DFT results

- wurtzite beryllia: PBEsol, for one domain at 0 K magnitude of d33 along [001] 1.0 pC/N